{"formula": "UBe13 (normal state, extrapolated to 0 K)", "source": "experimental", "Sommerfeld coefficient [mJ/(mol K²)]": 1100}
{"formula": "UCu5 (F-43m, AuBe5 type)", "source": "experimental", "Sommerfeld coefficient [mJ/(mol K²)]": 86}
{"formula": "Y", "source": "experimental", "Sommerfeld coefficient [mJ/(mol K²)]": 8.2}
{"formula": "YbCuAl", "source": "experimental", "Sommerfeld coefficient [mJ/(mol K²)]": 260}